Calculations on Gd5AgS8 (I-4) with DFT-r2SCAN yield an energy separation between the spin-up and spin-down valence band maxima of 0.01 eV and an opposite-spin conduction band edge above the CBM of 0.14 eV.
Calculations on Cs2KPtO2 (Pnnm) with r²SCAN+rVV10 yield an energy separation between the spin-up and spin-down valence band maxima of 0.28 eV and an opposite-spin conduction band edge above the CBM of 1.20 eV.
With DFT-r2SCAN, we obtain for K5AmO6 (C2/m) an energy separation between the spin-up and spin-down valence band maxima of 1.02 eV and an opposite-spin conduction band edge above the CBM of 0.93 eV.
Calculations on CsSrUBr6 (P-31c) with r²SCAN+U yield an energy separation between the spin-up and spin-down valence band maxima of 2.59 eV and an opposite-spin conduction band edge above the CBM of 0.37 eV.
With r²SCAN+U, we obtain for Ca2UMoO6 (R3) an energy separation between the spin-up and spin-down valence band maxima of 1.85 eV and an opposite-spin conduction band edge above the CBM of 0.21 eV.
With r²SCAN+U, we obtain for NiFe3Sn2(PO4)6 (R3) an energy separation between the spin-up and spin-down valence band maxima of 1.64 eV and an opposite-spin conduction band edge above the CBM of 0.18 eV.
Calculations on V2OF7 (Pc) with r²SCAN+U+rVV10 yield an energy separation between the spin-up and spin-down valence band maxima of 2.14 eV and an opposite-spin conduction band edge above the CBM of 0.19 eV.
With r²SCAN+rVV10, we obtain for C12H14Cl4CuF2N2 (P21/c) an energy separation between the spin-up and spin-down valence band maxima of 0.37 eV and an opposite-spin conduction band edge above the CBM of 2.49 eV.
With r²SCAN+U, we obtain for MgZnMnSiO6 (Cmce) an energy separation between the spin-up and spin-down valence band maxima of 0.09 eV and an opposite-spin conduction band edge above the CBM of 1.56 eV.
Calculations on Na2AgNiO4 (P2/m) with r²SCAN+U yield an energy separation between the spin-up and spin-down valence band maxima of 0.05 eV and an opposite-spin conduction band edge above the CBM of 0.04 eV.
With DFT-r2SCAN, we obtain for Tl3ReClF6 (P4/mbm) an energy separation between the spin-up and spin-down valence band maxima of 1.22 eV and an opposite-spin conduction band edge above the CBM of 0.04 eV.
Calculations on K2FeCl2F2 (C2/m) with r²SCAN+U yield an energy separation between the spin-up and spin-down valence band maxima of 0.89 eV and an opposite-spin conduction band edge above the CBM of 0.37 eV.
Calculations on Ce6CdSi2S14 (P3) with DFT-r2SCAN yield an energy separation between the spin-up and spin-down valence band maxima of 1.18 eV and an opposite-spin conduction band edge above the CBM of 0.26 eV.
With r²SCAN+U, we obtain for Ba2CaCuV2F14 (C2/c) an energy separation between the spin-up and spin-down valence band maxima of 1.61 eV and an opposite-spin conduction band edge above the CBM of 2.00 eV.
With r²SCAN+rVV10, we obtain for RbMgNpTe3 (Cmcm) an energy separation between the spin-up and spin-down valence band maxima of 1.05 eV and an opposite-spin conduction band edge above the CBM of 0.45 eV.
With r²SCAN+U, we obtain for SrCoPuO5 (C2/c) an energy separation between the spin-up and spin-down valence band maxima of 0.09 eV and an opposite-spin conduction band edge above the CBM of 0.84 eV.
With r²SCAN+U, we obtain for Ca2ScMoO6 (P2_1/c) an energy separation between the spin-up and spin-down valence band maxima of 1.98 eV and an opposite-spin conduction band edge above the CBM of 0.53 eV.
With r²SCAN+U, we obtain for Fe4OF7 (Cmc21) an energy separation between the spin-up and spin-down valence band maxima of 0.38 eV and an opposite-spin conduction band edge above the CBM of 1.76 eV.
Calculations on AcAl2AmO6 (P4_2/ncm) with DFT-r2SCAN yield an energy separation between the spin-up and spin-down valence band maxima of 1.72 eV and an opposite-spin conduction band edge above the CBM of 2.79 eV.
With r²SCAN+U, we obtain for MgMn2O(PO4)2 (Pnma) an energy separation between the spin-up and spin-down valence band maxima of 1.14 eV and an opposite-spin conduction band edge above the CBM of 2.26 eV.
With r²SCAN+U, we obtain for columbite-type NiV2O6 an energy separation between the spin-up and spin-down valence band maxima of 0.12 eV and an opposite-spin conduction band edge above the CBM of 0.08 eV.
With r²SCAN+U, we obtain for NiPd2F9 (P321) an energy separation between the spin-up and spin-down valence band maxima of 1.32 eV and an opposite-spin conduction band edge above the CBM of 0.22 eV.
Calculations on C16H12CoN2O6 (P2_1/c) with r²SCAN+rVV10 yield an energy separation between the spin-up and spin-down valence band maxima of 0.65 eV and an opposite-spin conduction band edge above the CBM of 0.24 eV.
With r²SCAN+U+rVV10, we obtain for KVCl5 (Imm2) an energy separation between the spin-up and spin-down valence band maxima of 0.39 eV and an opposite-spin conduction band edge above the CBM of 0.76 eV.